Calculated properties

LiNbO3-type MgTiO3 in R3c, gap: G0W0 by the Bethe-Salpeter equation (on r2SCAN's bands, from G0W0's gap) -> calculated first bright exciton energy (based on the G0W0 gap) 4.95 eV
gahnite (zinc aluminate), gap: G0W0 by the Bethe-Salpeter equation (on r2SCAN's bands, from G0W0's gap) -> calculated first bright exciton energy (based on the G0W0 gap) 6.82 eV